DFT results

Mg2Pd3In (R-3m, no. 166) by GGA-PBEsol -> lowest optical phonon at the zone centre (negative if imaginary) -35.63 cm⁻¹
ScInS2 (P63/mmc, no. 194) by PET-OMAD-S (machine-learned potential) -> lowest optical phonon at the zone centre (negative if imaginary) 39.26 cm⁻¹
In6N5P (P31m) by PET-MAD-S 1.6+D3(BJ) (machine-learned potential) -> lowest optical phonon at the zone centre (negative if imaginary) 77.67 cm⁻¹
CsAg2RhCl6 (R-3, no. 148) by GGA-PBEsol -> lowest optical phonon at the zone centre (negative if imaginary) 24.54 cm⁻¹, mean electronic relative permittivity 3.567, long-wavelength refractive index (mean over directions) 1.889
B19 WIr (Pmma), -1.5% biaxial strain in the (010) plane by HSE -> lowest optical phonon at the zone centre (negative if imaginary) 79.70 cm⁻¹
Ba2CuZn (R3m, no. 160) by HSE06+D3(BJ) -> lowest optical phonon at the zone centre (negative if imaginary) 39.73 cm⁻¹
BaMg3Te4 (P63/mmc, no. 194) by SevenNet-0 (machine-learned potential) -> lowest optical phonon at the zone centre (negative if imaginary) 21.38 cm⁻¹
LuNa2GaS4 (I-4) by PET-OMat-S (machine-learned potential) -> lowest optical phonon at the zone centre (negative if imaginary) 82.58 cm⁻¹
Ti2VNi (P4/mmm, no. 123) by GGA-PBEsol -> lowest optical phonon at the zone centre (negative if imaginary) 168.9 cm⁻¹, resistivity from phonons at 300 K (in the basal plane) 28.23 μΩ cm, resistivity from phonons at 300 K (along c) 43.40 μΩ cm, electron-phonon coupling constant λ 0.733, electrons' mean free path at 300 K 2.496 nm
Pb2MgS2Se (I4/mmm, no. 139) by PET-MAD-S 1.6 (machine-learned potential) -> lowest optical phonon at the zone centre (negative if imaginary) 36.40 cm⁻¹
MgYIr2Ga2 (P-3m1, no. 164), +2% (0001) biaxial strain by HSE -> lowest optical phonon at the zone centre (negative if imaginary) 72.60 cm⁻¹
MgCdPb2P4 (I-4) by r²SCAN -> lowest optical phonon at the zone centre (negative if imaginary) 55.80 cm⁻¹
Cd6Te5Se (Cm, no. 8), +2.25% (010) biaxial strain by MACE-MPA-0 (machine-learned potential) -> lowest optical phonon at the zone centre (negative if imaginary) 27.20 cm⁻¹
V4AuCuC2 (P-6m2, no. 187) by GGA-PBEsol -> lowest optical phonon at the zone centre (negative if imaginary) 70.90 cm⁻¹, resistivity from phonons at 300 K (in the basal plane) 29.22 μΩ cm, resistivity from phonons at 300 K (along c) 22.37 μΩ cm, electron-phonon coupling constant λ 0.444, electrons' mean free path at 300 K 4.552 nm
MnCoRhSn (Pmmm, no. 47) by MACE-MPA-0 (machine-learned potential) -> lowest optical phonon at the zone centre (negative if imaginary) 118.9 cm⁻¹
SrMgAgZn (R3m, no. 160) by GGA-PBEsol -> lowest optical phonon at the zone centre (negative if imaginary) 78.36 cm⁻¹